Calculated properties

At the r2SCAN meta-GGA level, monoclinic In₄PN₂Sb in Pm shows a unit cell volume of 173.5 Å³ and a number of formula units Z of 1. At the r2SCAN meta-GGA level, NiBeSi3 in P3m1 shows a unit cell volume of 76.70 Å³ and a number of atoms in the cell of 5. At the DFT (PBE) level, hexagonal YGa₅ in P6/mmm shows a cell volume of 121.9 Å³ and a number of formula units Z of 1. According to r2SCAN+rVV10, monoclinic SnAs in C2/m has a unit cell volume (Z = 12) of 669.4 Å³ and a volume per atom of 27.89 Å³. At the GFN1-xTB (tight binding) level, rock salt InP in Fm3̄m shows a volume of the unit cell (Z = 4) of 160.5 Å³. According to r2SCAN+rVV10, orthorhombic In₆Al₆SbAs₁₁ in P222₁ has a unit cell volume of 1234 Å³ and a number of formula units Z of 2. According to DFT (PBEsol), Fe6TlGe in P4/mmm has a volume of the conventional unit cell of 100.5 Å³ and a number of atoms in the cell of 8. According to r2SCAN+D3(BJ), monoclinic C₁₈H₈N₄O₂ in C2/m has a volume of the conventional unit cell (Z = 2) of 612.1 Å³ and a volume per atom of 9.565 Å³. At the DFT-LDA level, hexagonal YAgAs in P6̄m2 shows a volume of the unit cell (3 atoms) of 60.62 Å³. At the r2SCAN meta-GGA level, cubic TiMoRe₂ in Fm3̄m shows a unit cell volume of 241.0 Å³ and a number of formula units Z of 4. According to r2SCAN+U, DyMn2O5 in Pbam has a volume of the unit cell (32 atoms) of 349.4 Å³. According to DFT (PBEsol), monoclinic Mg₂SnSiN₄ in Pc has a volume of the unit cell of 195.5 Å³ and a number of formula units Z of 2. According to r2SCAN meta-GGA, tetragonal Ca₂Cu₆P₅ in I4/mmm has a volume of the conventional unit cell (Z = 2) of 388.4 Å³. At the DFT (PBEsol) level, hexagonal HfPtGa in P6₃/mmc shows a volume of the unit cell (Z = 2) of 98.97 Å³. According to HSE06 hybrid DFT, hexagonal Pt₂SnSi₂ in P6₃/mmc has a unit-cell volume of 174.9 Å³ and a number of formula units Z of 2. According to HSE03+SOC, trigonal ordered Mg₂SnS₀.₅Te₂.₅ in P3m1 has a unit cell volume of 322.9 Å³ and a number of atoms in the cell of 12.